{"formula": "LaTaS4", "sg": "#141", "case": "hole carriers", "xc": "HSE06 + SOC", "Seebeck coefficient at 300 K (doping 1e+18 per cm³) [μV/K]": 607, "Seebeck coefficient at 300 K (doping 1e+19 per cm³) [μV/K]": 409, "Seebeck coefficient at 300 K (doping 1e+20 per cm³) [μV/K]": 220, "Seebeck coefficient at 300 K (doping 1e+21 per cm³) [μV/K]": 72}
{"formula": "NiIrCu2", "sg": "#12", "xc": "DFT (r2SCAN)", "states at the Fermi level per eV per atom of its element (Ni 3d)": 1.05, "states at the Fermi level per eV per atom of its element (Ir 5d)": 1.27, "states at the Fermi level per eV per atom of its element (Cu 3d)": 0.23}
{"formula": "NiPd2Fe", "sg": "#123", "case": "+1% biaxial strain in the (001) plane", "xc": "HSE03", "density of states within about 0.2 eV of the Fermi level [states/eV per atom]": 0.535, "spin polarisation near the Fermi level [%]": -60.04, "largest spin moment on one atom [μB]": 3.692}
{"formula": "LiBaPuTe3", "sg": "#63", "xc": "r²SCAN+rVV10", "mean Bader basin volume (Li) [Å³]": 3.8, "mean Bader basin volume (Ba) [Å³]": 29.2, "mean Bader basin volume (Pu) [Å³]": 23.2, "mean Bader basin volume (Te) [Å³]": 47.4}
{"formula": "Ba3Ga2O6", "sg": "#139", "case": "on the lattice of Sr3Ga2O6", "xc": "SevenNet-0 (machine-learned potential)", "lowest optical phonon at the zone centre (negative if imaginary) [cm⁻¹]": 62.78}
{"formula": "FeMn3B2", "sg": "#42", "xc": "DFT (PBEsol)", "bulk modulus [GPa]": 347}
{"formula": "CuAuSn", "sg": "I4/mmm", "case": "+1% biaxial strain in the (001) plane", "xc": "DFT (PBEsol)", "density of states within about 0.2 eV of the Fermi level [states/eV per atom]": 0.296, "energy relative to the unstrained cell [meV/atom]": 1.222, "mean in-plane stress, positive in tension [GPa]": 0.979}
{"formula": "Na4Y3BiS8", "sg": "R-3m", "xc": "DFT (r2SCAN)", "energy above hull [meV/atom]": 1, "cohesive energy [eV/atom]": 4.49, "density [g/cm³]": 3.72, "formation energy with spin-orbit coupling [eV/atom]": -1.805}
{"formula": "YBiTe3", "sg": "#166", "case": "temperature: 300", "xc": "r²SCAN+rVV10", "mean lattice thermal conductivity with one isotope of each element at 300 K by the Boltzmann equation in r2SCAN [W/(m K)]": 1.96, "share of the heat-carrying phonons' scattering that is by four-phonon collisions at 300 K by the Boltzmann equation in r2SCAN [%]": 8.8, "free path beyond which half of the heat is carried at 300 K by the Boltzmann equation in r2SCAN [nm]": 28.2}
{"formula": "TiNi5", "sg": "Cmmm", "xc": "DFT (PBEsol)", "lowest optical phonon at the zone centre (negative if imaginary) [cm⁻¹]": 186.8}
{"formula": "Ti4Mo3Zn", "sg": "#47", "xc": "DFT (r2SCAN)", "mean Bader basin volume (Ti) [Å³]": 10.8, "mean Bader basin volume (Mo) [Å³]": 21.3, "mean Bader basin volume (Zn) [Å³]": 18.3}
{"formula": "V2CrGe", "sg": "#131", "case": "(001) surface, terminated by half a plane of Cr, with V2Ge beneath", "xc": "DFT (r2SCAN)", "tensile surface stress averaged over directions [N/m]": 1.1}
{"formula": "Ca4GeN4", "sg": "#14", "case": "Ge monovacancy (V_Ge)", "xc": "r²SCAN with HSE06 band edges", "transition level above valence band (+4/+3) [eV]": 0.60, "transition level below conduction band (+4/+3) [eV]": 1.85, "transition level above valence band (+3/+2) [eV]": 0.89, "transition level below conduction band (+3/+2) [eV]": 1.57, "transition level above valence band (+2/+1) [eV]": 1.48, "transition level below conduction band (+2/+1) [eV]": 0.97}
{"formula": "Ti6InSb2", "sg": "P-62m", "xc": "DFT (r2SCAN)", "wavelength (dip in reflectance) [nm]": 520, "reflectance (dip in reflectance) [%]": 47}
{"formula": "MgHfN2", "sg": "I41/amd", "xc": "MACE-MPA-0 (machine-learned potential)", "formation energy [eV per atom]": -1.54}
{"formula": "Y2CrN", "sg": "R-3m", "case": "+3% biaxial strain in the (0001) plane", "xc": "DFT (PBEsol)", "lowest optical phonon at the zone centre (negative if imaginary) [cm⁻¹]": 109.9}